With r2SCAN meta-GGA, we obtain for TaScSr2O6 (P4/mmm, #123) a unit cell volume of 133.0 Å³, a number of atoms in the cell of 10 and a volume per atom of 13.30 Å³.